{"compound": "Ba3MgTa2O9", "space_group": "P-3m1", "system": "ion: O, by: vacancy, directions: 1", "method": "r2SCAN (on a learned potential's structures, which DFT didn't relax again where its forces were small, with any size correction from that potential's own relaxations)", "activation energy for oxygen migration by the vacancy mechanism along the most favourable path [eV]": 0.83}